Simulation summary

LaCu2In (Pmma) by r2SCAN meta-GGA → N(EF) 0.73 per eV per atom